Pb₂IBrF₂ in P4mm, no. 99 by r2SCAN+rVV10 => electron band mass 0.39 m_e
Mn₄Si₇ in P4̄c2, no. 116 by r2SCAN => electron band mass 6.30 m_e
Sr₄SSe₃ in P4/mmm, no. 123 by MS-PBEl (remark: doubtful) => electron band mass 0.41 m_e
As₄GeS₈ in F4̄3m, no. 216, P = 4.5 GPa by PBEsol => electron band mass 0.28 m_e
InRb₃Cs₂Br₆ in C2/m, no. 12 by r2SCAN+rVV10 => electron band mass 0.78 m_e
NH₄AuWSe₄ in I4̄, no. 82 by r2SCAN+rVV10 => electron band mass 2.20 m_e
Na3ScU2N6 in C2/m by r2SCAN => electron band mass 7.30 m_e
SnCdNaKS₄ in I4̄, no. 82, +1.5% shear, axes [100] and [001] by r2SCAN => electron band mass 0.32 m_e
SnScCuSeS₂ in Cmcm, no. 63 by r2SCAN => electron band mass 0.56 m_e
PbSnBaO₃ in Cc, no. 9 by PBEsol => electron band mass 0.74 m_e
Ca2NbMoO6 in P21/c by r2SCAN+U => electron band mass 1.00 m_e
Cu₇TlO₄ in C2/m, no. 12 by r2SCAN => electron band mass 0.23 m_e